| Compound | Symmetry | Functional | Result |
|---|---|---|---|
| LiFeO6Cl | P312 | HSE06 | volume of the unit cell 86.60 Å³; number of formula units Z 1; volume per atom 9.622 Å³ |
| tetragonal ordered Mg0.5Zn0.5Au | P4/mmm | TM | volume of the unit cell 64.42 Å³; number of atoms in the cell 4 |
| trigonal TlLiSe2 | P-3m1 | r²SCAN+rVV10 | volume of the unit cell (4 atoms) 89.52 Å³; volume per atom 22.38 Å³ |
| tetragonal AlGaN2 | P4/mmm | PBE | volume of the unit cell 36.46 Å³; number of formula units Z 1 |
| CoB2 | Pmmn | LDA | volume of the unit cell 45.02 Å³; number of atoms in the cell 6; volume per atom 7.503 Å³ |
| HfTiO4 | P-4m2 | SCAN | volume of the unit cell 61.96 Å³; number of atoms in the cell 6 |
| tetragonal Ga2AgCuSe4 | I-4 | PBEsol | volume of the unit cell 365.7 Å³; number of atoms in the cell 16; volume per atom 22.86 Å³ |
| tetragonal ordered TaVSi2As1.5P0.5 | I4mm | HSE06 | volume of the unit cell (24 atoms) 353.1 Å³; volume per atom 14.71 Å³ |
| triclinic V3TiO8 | P1 | r²SCAN+U | volume of the unit cell (24 atoms) 278.2 Å³; volume per atom 11.59 Å³ |
| triclinic C26H34N4 | P-1 | rVV10 | volume of the unit cell (Z = 1) 507.1 Å³ |
| cubic SbSeBr | F-43m | r²SCAN+rVV10 | volume of the unit cell 1499 Å³; number of atoms in the cell 48; volume per atom 31.22 Å³ |
| trigonal Pu2O3 | P-3m1 | PBEsol | volume of the unit cell (Z = 1) 70.04 Å³ |